First-principles data

At the r2SCAN level, Au1 Ga1 S2 [Pc] shows an electron band mass of 0.43 m₀.
At the r2SCAN+U level, Br6 Ca1 Na1 U1 [P-31c] shows an electron band mass of 2.80 m₀.